Calculated properties

r2SCAN meta-GGA gives YTaPt2Sn2 (space group I-42d, tetragonal) a magnetic moment per atom of 0.00 μB/atom. r2SCAN+rVV10 gives Li2LaPuSe4 (space group P2/m) a magnetic moment per atom of 0.00 μB/atom. r2SCAN meta-GGA predicts that Mn2MoSe4 (space group P1, triclinic) has a magnetic moment per atom of 0.00 μB/atom. HSEsol gives Ag2HgSnTe4 (space group I-4, tetragonal) a magnetic moment per atom of 0.00 μB/atom. r2SCAN meta-GGA predicts that NaLi3Cu2Sn2 (space group I-42d, tetragonal) has a magnetic moment per atom of 0.00 μB/atom. r2SCAN meta-GGA predicts that Cu3Au-type MnNi3 has a magnetic moment per atom of 1.39 μB/atom. Measurements on it find a saturation moment per atom of 1.02 μB (atomically ordered). r2SCAN meta-GGA gives EuMg(CO3)2 (space group R-3) a magnetic moment per atom of 0.70 μB/atom. r2SCAN+U predicts that K2Mn3(AsO4)3 (space group C2/c) has a magnetic moment per atom of 0.45 μB/atom.